Computed values

## NaNd(SO4)2 (P-1)
DFT-r2SCAN results
Cv (T = 50 K): 43 J/(mol K)
Cv (T = 100 K): 101 J/(mol K)
Cv (T = 200 K): 161 J/(mol K)
Cv (T = 298 K): 198 J/(mol K)
Cv (T = 600 K): 258 J/(mol K)
Cv (T = 1000 K): 282 J/(mol K)

## CaCr2O7 (P21)
DFT-r2SCAN results
Cv (T = 50 K): 49 J/(mol K)
Cv (T = 100 K): 92 J/(mol K)
Cv (T = 200 K): 148 J/(mol K)
Cv (T = 298 K): 179 J/(mol K)
Cv (T = 600 K): 222 J/(mol K)
Cv (T = 1000 K): 238 J/(mol K)

## CrAuF6 (R-3)
r2SCAN+U results
Cv (T = 50 K): 32.0 J/(mol K)
Cv (T = 100 K): 79.2 J/(mol K)
Cv (T = 200 K): 140.0 J/(mol K)
Cv (T = 298 K): 166.4 J/(mol K)
Cv (T = 600 K): 190.4 J/(mol K)
Cv (T = 1000 K): 196.0 J/(mol K)

## Sn2ZrSe4 (Pbam)
r2SCAN+rVV10 results
Cv (T = 50 K): 77.0 J/(mol K)
Cv (T = 100 K): 131.6 J/(mol K)
Cv (T = 200 K): 161.7 J/(mol K)
Cv (T = 298 K): 168.7 J/(mol K)
Cv (T = 600 K): 172.9 J/(mol K)
Cv (T = 1000 K): 174.3 J/(mol K)

## Hf5Al2C3 (R-3m)
DFT-r2SCAN results
Cv (T = 50 K): 46 J/(mol K)
Cv (T = 100 K): 114 J/(mol K)
Cv (T = 200 K): 174 J/(mol K)
Cv (T = 298 K): 205 J/(mol K)
Cv (T = 600 K): 236 J/(mol K)
Cv (T = 1000 K): 244 J/(mol K)

## AgCrHfS4 (Imma)
DFT-r2SCAN results
Cv (T = 50 K): 43.4 J/(mol K)
Cv (T = 100 K): 91.0 J/(mol K)
Cv (T = 200 K): 141.4 J/(mol K)
Cv (T = 298 K): 158.2 J/(mol K)
Cv (T = 600 K): 170.1 J/(mol K)
Cv (T = 1000 K): 172.9 J/(mol K)

## Pd2La2AsPO2 (P4mm)
DFT-r2SCAN results
Cv (T = 50 K): 58.4 J/(mol K)
Cv (T = 100 K): 114.4 J/(mol K)
Cv (T = 200 K): 164.8 J/(mol K)
Cv (T = 298 K): 181.6 J/(mol K)
Cv (T = 600 K): 194.4 J/(mol K)
Cv (T = 1000 K): 197.6 J/(mol K)

## AlScZn3O6 (R3m)
DFT-r2SCAN results
Cv (T = 50 K): 26 J/(mol K)
Cv (T = 100 K): 75 J/(mol K)
Cv (T = 200 K): 160 J/(mol K)
Cv (T = 298 K): 207 J/(mol K)
Cv (T = 600 K): 254 J/(mol K)
Cv (T = 1000 K): 266 J/(mol K)

## filled skutterudite Ru4CeP12
DFT-r2SCAN results
Cv (T = 50 K): 39 J/(mol K)
Cv (T = 100 K): 139 J/(mol K)
Cv (T = 200 K): 294 J/(mol K)
Cv (T = 298 K): 355 J/(mol K)
Cv (T = 600 K): 405 J/(mol K)
Cv (T = 1000 K): 416 J/(mol K)

## In2ZnGeN4 (I-42m)
DFT-r2SCAN results
Cv (T = 50 K): 27.2 J/(mol K)
Cv (T = 100 K): 66.4 J/(mol K)
Cv (T = 200 K): 117.6 J/(mol K)
Cv (T = 298 K): 148.8 J/(mol K)
Cv (T = 600 K): 183.2 J/(mol K)
Cv (T = 1000 K): 193.6 J/(mol K)

## C2H6N4NaO4P (C2/c)
r2SCAN+rVV10 results
Cv (T = 50 K): 41 J/(mol K)
Cv (T = 100 K): 90 J/(mol K)
Cv (T = 200 K): 160 J/(mol K)
Cv (T = 298 K): 212 J/(mol K)
Cv (T = 600 K): 310 J/(mol K)
Cv (T = 1000 K): 365 J/(mol K)

## monoclinic Dy2O3 (C2/m)
DFT-r2SCAN results
Cv (T = 50 K): 21.0 J/(mol K)
Cv (T = 100 K): 48.0 J/(mol K)
Cv (T = 200 K): 84.5 J/(mol K)
Cv (T = 298 K): 102.0 J/(mol K)
Cv (T = 600 K): 118.0 J/(mol K)
Cv (T = 1000 K): 122.0 J/(mol K)
lab value: Dy2O3 (Mn2O3 type, Ia-3): heat capacity 115.6 J/(mol K) (298 K)

## ordered Cs1.5Na0.5CrO4 (P-3m1)
DFT-r2SCAN results
Cv (T = 50 K): 56.7 J/(mol K)
Cv (T = 100 K): 88.9 J/(mol K)
Cv (T = 200 K): 120.4 J/(mol K)
Cv (T = 298 K): 137.2 J/(mol K)
Cv (T = 600 K): 160.3 J/(mol K)
Cv (T = 1000 K): 168.7 J/(mol K)

## AgCuGa2Se4 (I-4)
DFT-r2SCAN results
Cv (T = 50 K): 74.4 J/(mol K)
Cv (T = 100 K): 137.6 J/(mol K)
Cv (T = 200 K): 179.2 J/(mol K)
Cv (T = 298 K): 189.6 J/(mol K)
Cv (T = 600 K): 196.8 J/(mol K)
Cv (T = 1000 K): 198.4 J/(mol K)

## RbLaS2 (R-3m)
r2SCAN+rVV10 results
Cv (T = 50 K): 36.4 J/(mol K)
Cv (T = 100 K): 68.8 J/(mol K)
Cv (T = 200 K): 89.6 J/(mol K)
Cv (T = 298 K): 94.8 J/(mol K)
Cv (T = 600 K): 98.4 J/(mol K)
Cv (T = 1000 K): 99.2 J/(mol K)

## fergusonite NbLaO4
DFT-r2SCAN results
Cv (T = 50 K): 21.6 J/(mol K)
Cv (T = 100 K): 54.6 J/(mol K)
Cv (T = 200 K): 95.4 J/(mol K)
Cv (T = 298 K): 116.4 J/(mol K)
Cv (T = 600 K): 139.2 J/(mol K)
Cv (T = 1000 K): 145.8 J/(mol K)